DFT results

| Formula | Space group | Theory | Result |
|---|---|---|---|
| AlIrSc | Pnma, orthorhombic | DFT (r2SCAN) | Vzz at the Sc nucleus -2.70 ×10²¹ V/m²; scandium electric field gradient (EFG) asymmetry parameter 0.37; absolute value of eQV_zz/h at the scandium nucleus 14.3 MHz; highest NQR transition frequency for Sc 3.03 MHz; Vzz at the Al nucleus 2.61 ×10²¹ V/m²; aluminum electric field gradient (EFG) asymmetry parameter 0.16 |
| Co₃Ni₄Zr₂ | Fmmm, orthorhombic | DFT (r2SCAN) | Vzz at the Zr nucleus 3.73 ×10²¹ V/m²; zirconium electric field gradient (EFG) asymmetry parameter 0.31; absolute value of eQV_zz/h at the zirconium nucleus 15.9 MHz; highest NQR transition frequency for Zr 4.67 MHz; Vzz at the Ni nucleus 2.52 ×10²¹ V/m²; nickel electric field gradient (EFG) asymmetry parameter 0.54 |
| Sc4NiCu2Ga | R-3m | DFT (r2SCAN) | Vzz at the Ni nucleus 0.98 ×10²¹ V/m²; nickel electric field gradient (EFG) asymmetry parameter 0.00; absolute value of eQV_zz/h at the nickel nucleus 3.84 MHz; highest NQR transition frequency for Ni 1.92 MHz; Vzz at the Cu nucleus -0.02 ×10²¹ V/m²; Vzz at the Ga nucleus -1.47 ×10²¹ V/m² |
| AgTiZn | P4/nmm, tetragonal | DFT (r2SCAN) | Vzz at the Ti nucleus -1.02 ×10²¹ V/m²; titanium electric field gradient (EFG) asymmetry parameter 0.00; absolute value of eQV_zz/h at the titanium nucleus 6.09 MHz; highest NQR transition frequency for Ti 1.31 MHz; Vzz at the Ag nucleus 1.85 ×10²¹ V/m²; silver electric field gradient (EFG) asymmetry parameter 0.00 |
| AlPt₆V | P4/mmm, tetragonal | DFT (r2SCAN) | Vzz at the V nucleus -2.60 ×10²¹ V/m²; vanadium electric field gradient (EFG) asymmetry parameter 0.00; absolute value of eQV_zz/h at the vanadium nucleus 3.27 MHz; highest NQR transition frequency for V 0.701 MHz; Vzz at the Al nucleus -0.01 ×10²¹ V/m² |
| CoMnO₁₂P₄ | C2/c, monoclinic | r2SCAN+U | Vzz at the Co nucleus 8.74 ×10²¹ V/m²; cobalt electric field gradient (EFG) asymmetry parameter 0.96; absolute value of eQV_zz/h at the cobalt nucleus 88.8 MHz; highest NQR transition frequency for Co 17.1 MHz; Vzz at the Mn nucleus 1.62 ×10²¹ V/m²; manganese electric field gradient (EFG) asymmetry parameter 0.70 |
| AlB₂FeO₆ | R3̄, rhombohedral | r2SCAN+U | Vzz at the Fe nucleus -2.92 ×10²¹ V/m²; iron electric field gradient (EFG) asymmetry parameter 0.00; Vzz at the Al nucleus -0.42 ×10²¹ V/m²; aluminum electric field gradient (EFG) asymmetry parameter 0.00; absolute value of eQV_zz/h at the aluminum nucleus 1.48 MHz; highest NQR transition frequency for Al 0.445 MHz |
| Mg2SbN | P63/mmc | DFT (r2SCAN) | Vzz at the Mg nucleus 1.76 ×10²¹ V/m²; magnesium electric field gradient (EFG) asymmetry parameter 0.00; absolute value of eQV_zz/h at the magnesium nucleus 8.49 MHz; highest NQR transition frequency for Mg 2.55 MHz; Vzz at the Sb nucleus -52.4 ×10²¹ V/m²; antimony electric field gradient (EFG) asymmetry parameter 0.00 |